- (11-20) IrSb surface [P63/mmc], 6.0 Å film: PET-MAD-S 1.6 (machine-learned potential) surface energy 1.28 J/m2
- collinsite (Ca2Mg(PO4)2·2H2O), point defect O_i: r2SCAN with HSE06 band edges zero phonon line (electron capture at charge 0) 3.76 eV, relaxation energy (electron capture at charge 0) 4.39 eV